DFT results

| Compound | Space group | System | Theory | Remark | Result |
|---|---|---|---|---|---|
| Ni$_2$CaSb$_2$O$_4$Se$_2$ | I4/mmm | uniaxial [110] strain of +1.2% | rev-vdW-DF2 | - | V/N 16.5 Å³/atom |
| 81TiO$_2$-19Bi$_2$O$_3$ glass (mol%) | - | - | r²SCAN+rVV10 | a learned potential made the glass | ion-clamped dielectric constant 5.52; static dielectric constant 34.1 |
| InAgGeO$_4$ | I$\bar{4}$ | - | DD-RSH-CAM | - | calculated energy gap 4.08 eV |
| In$_2$CrTi$_3$C$_2$ | P3m1 | - | r²SCAN | - | V$_{zz}$(Cr) 1.56 ×10²¹ V/m²; electric field gradient asymmetry η at the chromium nucleus 0.00; magnitude of e²qQ/h at the Cr site 5.66 MHz; Cr NQR frequency ν$_{NQR}$ (highest line) 2.83 MHz |
| Ac$_2$LaNa$_3$Te$_6$ | C2/m | - | r²SCAN+rVV10 | - | hull distance 2 meV atom⁻¹; crystal binding energy relative to isolated atoms 4.17 eV/atom; density ρ 5.55 g/cm3; formation energy per atom including spin-orbit coupling -1.641 eV/atom |
| film of rhombohedral RbDyS$_2$ (10$\bar{1}$4) on cubic BaSnO$_3$ (110) | - | - | r²SCAN+rVV10 | - | ideal work of separation (W$_{sep}$) 0.83 J m-2; shortest film–substrate distance 2.24 Å; interface dipole (ID) -0.12 eV |
| GaSc$_4$SiC$_2$ | P$\bar{6}$m2 | - | r²SCAN | - | G 68.0 GPa; Young's modulus E 167 GPa; Poisson coefficient 0.23; density ρ 3.72 g/cm3; bulk modulus (K) 101 GPa; universal anisotropic index 0.15 |
| xenotime-type ScAsO$_4$ | - | scandium self-interstitial (Sc$_{\mathrm{i}}$), under the most favorable growth conditions for the defect | r²SCAN with HSE06 band edges | - | E$_{form}$ (E$_F$ at midgap) 4.34 eV |
| HfZrCuZn | P4mm | - | SCAN+rVV10 | - | density of states N(E) averaged over approximately E$_F$ ± 0.2 eV 0.983 states/eV per atom; mean Fermi velocity ⟨v$_F$⟩ 2.316 10⁵ m/s |
| Sn$_2$ZnNa$_2$S$_6$ | Fdd2 | - | r²SCAN+rVV10 shifted to the HSE06 gap | - | zero-frequency electronic refractive index 2.19; high-frequency dielectric constant ε$_∞$ 4.80; n(589 nm) 2.31; birefringence in the long-wavelength limit 0.027; optical anisotropy Δn (589 nm) 0.039; constringence 12 |
| AlPt$_2$O$_6$ | Pnnm | - | r²SCAN | - | PDOS(E$_F$) of platinum 5d orbitals per eV per atom of Pt 0.63; PDOS(E$_F$) of aluminum 3p orbitals per eV per atom of Al 0.016; PDOS(E$_F$) of oxygen 2p orbitals per eV per atom of O 0.39 |
| Ir$_5$MnV$_4$ | P4/mmm | - | optB88-vdW | doubtful: the result may owe much to the strain of another method's geometry | density of states N(E) averaged over approximately E$_F$ ± 0.2 eV 1.207 states/eV per atom; near-E$_F$ spin polarization 3.62 %; largest on-site spin moment 3.356 μ_B |